Calculated properties

YZnPO (R-3m) / r²SCAN / mean on site force constant (Y) 181 N/m / mean on site force constant (Zn) 103 N/m / mean on site force constant (P) 162 N/m / mean on site force constant (O) 149 N/m
Pt₂Co₂GeSi₃ (Pm) / r²SCAN / density of states within about 0.2 eV of the Fermi level 0.204 states/eV per atom
Fe₉Co₇ (Pm-3m) / GGA-PBEsol / resistivity at 300 K 2.4 μΩ cm
SbBO3 (Cc) / r2SCAN+rVV10 shifted to the HSE06 gap / onset of direct absorption at 1 per μm 4.97 eV / calculated onset above band gap 0.22 eV / onset of direct absorption at 10 per μm 5.16 eV / direct absorption at 589 nm 0.00 per μm / efficiency of an ideal solar cell 0.5 μm thick by direct absorption 0.0 %
PbYBiZrO₆ (Pc) / an optimally tuned hybrid (PBE-based, with a spin-orbit correction) / calculated excess of the least direct gap over the band gap, by the optimally tuned hybrid 0.08 eV
Cd4ZnO5 (R3m), electrons / HSE06+SOC / Seebeck coefficient at 300 K (doping 1e+18 per cm³) -271 μV/K / Seebeck coefficient at 300 K (doping 1e+19 per cm³) -106 μV/K / Seebeck coefficient at 300 K (doping 1e+20 per cm³) -30 μV/K
Fe₂Pt (Immm) / r²SCAN / shear modulus 67.9 GPa / Young's modulus 183 GPa / Poisson ratio 0.35 / density 12.7 g/cm³ / hydrostatic bulk modulus 197 GPa / universal anisotropy index 2.4
Sc2RuIr (Fm-3m) / PBEsol+DMFT / largest lasting moment of a d shell in the paramagnet 0.066 μB / largest instantaneous moment of a d shell 1.417 μB / mass enhancement of the quasiparticles 1.037